Calculated properties

| crystal | symmetry | theory | remark | activation barrier E_a for dissociating gaseous N2 on the surface, calculated with the RPBE functional [eV] |
|---|---|---|---|---|
| (101) monoclinic ScTiCo2Si2 surface | #11 | RPBE | on (101), next to Si and Ti | 0.63 |